Computed values

crystal; space group; system; functional; result
CdCa2TeO6; R3, rhombohedral; -; r²SCAN+D4; "lowest optical phonon at the zone centre (negative if imaginary) 127.2 cm⁻¹; mean electronic relative permittivity 3.765; long-wavelength refractive index (mean over directions) 1.940; birefringence (extraordinary less ordinary index) -0.026"
α-tungsten carbide; -; biaxially strained by +3% in the (11-20) plane; hybrid DFT (HSE06); lowest optical phonon at the zone centre (negative if imaginary) 492.2 cm⁻¹